Simulation summary

Formula  Space group  Method  Result
Nb$_{5}$Si$_{3}$ (pentaniobium trisilicide)  I4/mcm  r²SCAN  TCR at 300 K 0.39 % per K; ρ(77 K) 2.7 μΩ cm; current-weighted carrier mean free path ℓ (300 K) 7.5 nm; τ$_{Drude}$ (300 K) 14 fs; electronic part of the thermal conductivity at 300 K derived from the electrical resistivity via the W–F law 29 W/(m K); unscreened plasma energy ħω_pl 3.7 eV
Au$_{3}$TiTe$_{4}$  P-43m  r²SCAN  TCR at 300 K 0.34 % per K; ρ(77 K) 33 μΩ cm; lowest 8 nm nanowire resistivity among the three axes at 300 K 180 μΩ cm; current-weighted carrier mean free path ℓ (300 K) 2.1 nm; τ$_{Drude}$ (300 K) 5.4 fs; electronic part of the thermal conductivity at 300 K derived from the electrical resistivity via the W–F law 5.0 W/(m K)
HfPdPtAu  I-4m2  r²SCAN  TCR at 300 K 0.35 % per K; ρ(77 K) 1.6 μΩ cm; lowest 8 nm nanowire resistivity among the three axes at 300 K 19 μΩ cm; current-weighted carrier mean free path ℓ (300 K) 19 nm; τ$_{Drude}$ (300 K) 25 fs; electronic part of the thermal conductivity at 300 K derived from the electrical resistivity via the W–F law 86 W/(m K)
Ni$_{6}$BP$_{2}$  P-62m  r²SCAN  TCR at 300 K 0.39 % per K; ρ(77 K) 1.6 μΩ cm; lowest 8 nm nanowire resistivity among the three axes at 300 K 31 μΩ cm; current-weighted carrier mean free path ℓ (300 K) 16 nm; τ$_{Drude}$ (300 K) 28 fs; electronic part of the thermal conductivity at 300 K derived from the electrical resistivity via the W–F law 62 W/(m K)
Ba$_{2}$PtIrN$_{2}$  Pmmm  PBEsol + spin-orbit coupling  TCR at 300 K 0.44 % per K; ρ(77 K) 0.90 μΩ cm; lowest 8 nm nanowire resistivity among the three axes at 300 K 5.8 μΩ cm; current-weighted carrier mean free path ℓ (300 K) 31 nm; τ$_{Drude}$ (300 K) 43 fs; electronic part of the thermal conductivity at 300 K derived from the electrical resistivity via the W–F law 120 W/(m K)
BaZnIn$_{2}$Sn  I4mm  r²SCAN  TCR at 300 K 0.34 % per K; ρ(77 K) 6.9 μΩ cm; lowest 8 nm nanowire resistivity among the three axes at 300 K 63 μΩ cm; current-weighted carrier mean free path ℓ (300 K) 11 nm; τ$_{Drude}$ (300 K) 13 fs; electronic part of the thermal conductivity at 300 K derived from the electrical resistivity via the W–F law 23 W/(m K)
BaZn$_{5}$  Cmcm  r²SCAN  TCR at 300 K 0.35 % per K; ρ(77 K) 6.4 μΩ cm; lowest 8 nm nanowire resistivity among the three axes at 300 K 40 μΩ cm; current-weighted carrier mean free path ℓ (300 K) 6.7 nm; τ$_{Drude}$ (300 K) 9.6 fs; electronic part of the thermal conductivity at 300 K derived from the electrical resistivity via the W–F law 22 W/(m K)